- ordered In$_{0.875}$Al$_{0.125}$P in F$\bar{4}$3m, P monovacancy (V$_{P}$), lattice site 16e (0.88, 0.88, 0.88), growth environment where the defect forms most readily: r2SCAN+rVV10 with HSE06 band edges formation energy (charge -3, Fermi level at VBM) 6.93 eV
- Sr2Zr7O16 in R-3, La on Sr's site, in the growth that favours it most: r2SCAN with HSE06 band edges formation energy (charge +1, Fermi level at VBM) -4.53 eV